Crystal; Space group; System; Theory; Remark; Result
Rb2NaYCl6; Fm-3m; (111) surface; r²SCAN; perhaps lowered by a distortion; E_surf 0.23 J m⁻²
TlMnBr2F; P4/mmm; -; r²SCAN+U+rVV10; -; energy separation to the next valence band of the same spin 0.41 eV
Sb4SiTe7; No. 164; -; r²SCAN+D4; -; incompressibility 30 GPa
Mg3SeS2; No. 9; -; r²SCAN; -; formation energy from the elements -1.58 eV per atom
Na5Hf2F13; No. 12; H_i; HSE06; -; "(-1/+1) defect level above the top of the valence band 6.05 eV; (-1/+1) defect level below the bottom of the conduction band 2.97 eV"
La3Fe13B2; P6/mmm; -; r²SCAN; -; "magnetization 1.30 T; spin polarisation at the Fermi level -47 %"
Ti2PdAu; P4/mmm; -; r²SCAN; -; "magnitude of the Pd quadrupole coupling constant 66.2 MHz; highest-frequency Pd NQR line 19.9 MHz"
RbNaWSe4; No. 11; -; r²SCAN+rVV10; -; "magnitude of the Na quadrupole coupling constant 1.20 MHz; highest-frequency Na NQR line 0.650 MHz; EFG tensor eigenvalue Vzz for W 4.21 ×10²¹ V/m²; asymmetry parameter of the electric field gradient at W 0.62"